DFT (r2SCAN) predicts that CrFe<sub>2</sub>Ni (I-4m2) has an electric field gradient (EFG) V<sub>zz</sub> at chromium nuclei of -0.87 ×10²¹ V/m², an electric field gradient asymmetry η at the chromium nucleus of 0.00, a Cr quadrupolar coupling constant C<sub>Q</sub> (absolute value) of 3.16 MHz, a Cr NQR frequency ν<sub>NQR</sub> (highest line) of 1.58 MHz, an electric field gradient (EFG) V<sub>zz</sub> at nickel nuclei of -1.03 ×10²¹ V/m² and an electric field gradient asymmetry η at the nickel nucleus of 0.00. DFT (r2SCAN) predicts that Nb<sub>3</sub>V<sub>8</sub>Al (P3m1) has a net spin moment of 0.0 Bohr magnetons per atom. r2SCAN+DMFT at 600 K with a fixed double counting gives Mn<sub>5</sub>Co<sub>3</sub> (P4/mmm) (double counting: fixed, bands: r2scan, kelvin: 600) a smaller of the magnetic-ion shares of the valence and conduction band edge states in DMFT, taken as 0 when no gap exists or a wide band sets it of 0.00 %. r2SCAN with HSE06 band edges gives the H interstitial in Al<sub>2</sub>Sn(BO<sub>3</sub>)<sub>2</sub>F<sub>2</sub> (I4<sub>1</sub>/amd) (growth conditions giving the lowest defect formation energy) an E<sub>f</sub>(q = +1, E<sub>F</sub> = E<sub>VBM</sub>) of -0.69 eV, an E<sub>f</sub>(q = 0, E<sub>F</sub> = E<sub>VBM</sub>) of 2.49 eV and an E<sub>f</sub>(q = -1, E<sub>F</sub> = E<sub>VBM</sub>) of 5.24 eV. r2SCAN+D3(BJ) predicts that GeCl<sub>3</sub> (R-3) (fixed SiCl<sub>3</sub> cell) (remark: without LO-TO splitting) has a maximum zone-center phonon frequency (no LO-TO splitting) of 431 1/cm. r2SCAN with HSE06 band edges gives antisite Zn on the Ti sublattice in ecandrewsite (ZnTiO<sub>3</sub>) (growth conditions giving the lowest defect formation energy) an E<sub>f</sub>(q = -2, E<sub>F</sub> = E<sub>VBM</sub>) of 5.88 eV. r2SCAN+rVV10 predicts that amorphous La61Si22Al11Zr6 oxide (remark: a learned potential made the glass) has a mass density (ρ) of 5.320 g/cc, an E of 84.769 GPa, an average cation CN of 6.048, an average nearest-neighbor bond length of 2.300 Å and an energy of formation of -3.563 eV/atom. r2SCAN+rVV10 predicts that KSb4F13 (I4/m) has a formation energy relative to the convex hull of 63 meV per atom, a cohesion energy of 3.87 eV/atom, a calculated density of 4.70 g/cc and a formation enthalpy with spin-orbit coupling of -2.547 eV/atom. In the lab, KSb4F13 (I-4) shows a density of 4.32 g/cm³ (measured density). DFT (r2SCAN) predicts that Gd<sub>3</sub>Mg<sub>2</sub>Sb<sub>3</sub>O<sub>14</sub> (R-3m) has a density-of-states mass of conduction electrons of 0.32 m0, a 300 K effective density of conduction-band states N<sub>C</sub> of 4.6e+18 cm^-3, a CB1–CB2 separation within the CBM spin channel of 1.17 eV, a separation between the spin-up and spin-down conduction band minima of 0.02 eV, a hole eff. mass of 1.7 m0 and a m<sub>h</sub>* (DOS) of 2.0 m0. DFT (r2SCAN) predicts that Li<sub>6</sub>Zr<sub>2</sub>O<sub>7</sub> (C2/c) has a bulk modulus divided by modulus of rigidity of 1.65, a longitudinal sound velocity v<sub>L</sub> of 7.71 km/s, a shear wave velocity of 4.47 km/s, an average elastic wave velocity v<sub>m</sub> of 4.96 km/s, a Debye characteristic temperature of 676 K and a κ<sub>L</sub>,min of 1.9 W m-1 K-1. hybrid DFT (HSE06) gives an O dopant on a N site in BN (F-43m) (remark: shallow levels aren't counted) a highest stable q of 1 e and a most negative thermodynamically stable charge state of -1 e. DFT (r2SCAN) gives RbZn<sub>4</sub>AsP<sub>2</sub> (P4/mmm) an electric field gradient (EFG) V<sub>zz</sub> at rubidium nuclei of -1.02 ×10²¹ V/m², an electric field gradient asymmetry η at the rubidium nucleus of 0.00, a Rb quadrupolar coupling constant C<sub>Q</sub> (absolute value) of 3.29 MHz, a Rb NQR frequency ν<sub>NQR</sub> (highest line) of 1.64 MHz, an electric field gradient (EFG) V<sub>zz</sub> at zinc nuclei of -5.67 ×10²¹ V/m² and an electric field gradient asymmetry η at the zinc nucleus of 0.60. r2SCAN + spin-orbit coupling predicts that holes in epsilon-HfH2 (I4/mmm) (remark: The undoped crystal's own electrons and holes change the coefficient by 10 μV/K or more up to 10²¹ per cm³ at 300 K, up to 10²¹ at 600 K and up to 10²¹ at 900 K, and the second set's often at heavier doping and lower temperature too. Those values, of which some even have their sign reversed, hang on the overlap, and on giving electrons and holes the same relaxation time. r2SCAN can close a real gap. HSE06 gives these bands no gap) has a thermoelectric power at 600 K and a carrier density of 1e+18 cm⁻³ of -10 μV K⁻¹, a thermoelectric power at 600 K and a carrier density of 1e+19 cm⁻³ of -10 μV K⁻¹, a thermoelectric power at 600 K and a carrier density of 1e+20 cm⁻³ of -10 μV K⁻¹ and a thermoelectric power at 600 K and a carrier density of 1e+21 cm⁻³ of -8 μV K⁻¹. DFT (r2SCAN) gives Bi<sub>4</sub>Ge<sub>3</sub>O<sub>12</sub> (I-43d) a shear modulus G of 45 GPa and an E of 108 GPa. DFT (r2SCAN) gives Ba<sub>2</sub>CaCu<sub>2</sub> (P4/mbm) a shear modulus G of 10.5 GPa, an E of 27.0 GPa, a Poisson's ratio σ of 0.29, a calculated density of 4.36 g/cc, a bulk modulus B of 21.0 GPa and an elastic anisotropy (universal index) of 0.80. r2SCAN+U gives Sr<sub>2</sub>CrSnO<sub>6</sub> (C2/m) an effective density of states in the valence band at 300 K of 5.9e+19 cm^-3, an energy offset ΔE to the next same-spin valence band of 0.15 eV and an absolute energy difference between the majority- and minority-spin VBMs of 0.60 eV.